Ca2 Cu2 O5 (space group Pna2_1) | r²SCAN | stiffness coefficient c11 120 GPa | stiffness coefficient c12 25.8 GPa | stiffness coefficient c13 65.5 GPa | stiffness coefficient c22 95.9 GPa | stiffness coefficient c23 44.4 GPa | stiffness coefficient c33 191 GPa
C26H34Br2N2 (space group P-1) | r2SCAN+rVV10 | stiffness coefficient c11 17.3 GPa | stiffness coefficient c12 5.1 GPa | stiffness coefficient c13 8.7 GPa | stiffness coefficient c22 21.5 GPa | stiffness coefficient c23 8.6 GPa | stiffness coefficient c33 20.7 GPa
Au4 Hf1 Mn1 (space group P4/mmm) | r²SCAN | stiffness coefficient c11 171 GPa | stiffness coefficient c12 145 GPa | stiffness coefficient c13 119 GPa | stiffness coefficient c33 240 GPa | stiffness coefficient c44 55.1 GPa | stiffness coefficient c66 95.9 GPa
Cu2 Mg7 O9 (space group P-1) | r²SCAN | stiffness coefficient c45 13.6 GPa | stiffness coefficient c46 -8.3 GPa | stiffness coefficient c56 18.3 GPa
KSmGeSe4 (space group P21) | r2SCAN+rVV10 and r2SCAN | stiffness coefficient c46 0.7 GPa
ordered Ba0.75Sr0.25S (space group Cmmm) | r2SCAN+rVV10 | stiffness coefficient c44 20.2 GPa | stiffness coefficient c55 46.0 GPa | stiffness coefficient c66 20.3 GPa
C1 Ga3 N3 Si1 (space group Pm) | r²SCAN | stiffness coefficient c46 3.1 GPa
Bi2 Fe1 O8 Pd3 (space group P-1) | r2SCAN+U | stiffness coefficient c44 68.0 GPa | stiffness coefficient c55 65.2 GPa | stiffness coefficient c66 51.8 GPa | stiffness coefficient c14 13.0 GPa | stiffness coefficient c15 -13.9 GPa | stiffness coefficient c16 5.1 GPa